We ran r²SCAN on the (001) surface of Co2Pd3Ni4 (C2/m) (11.0 Å film) and found that its net spin moment is 0.91 μB/atom.
We ran WC on HfTi2CrC2N2 (Cm, #8) (2 + 2 superlattice) and found that its net spin moment is 0.25 μB/atom.
When the strontium chromium iron oxide Sr4CrFeO6 (C2/m, #12) is calculated with r²SCANh, the net spin moment is 0.17 μB/atom.
When intermetallic Ta2Nb3Fe (Cmmm, #65) is calculated with r²SCAN, the net spin moment is 0.00 μB/atom.
We ran r²SCAN on intermetallic La6InSn2 (P-62m, #189) and found that its net spin moment is 0.55 μB/atom.
When Ca2SnN2 (Cmce) is calculated with r²SCAN, the net spin moment is 0.00 μB/atom.
We ran r²SCAN on the lithium hafnium tungsten oxide Li2HfWO6 (R3, #146) and found that its net spin moment is 0.00 μB/atom.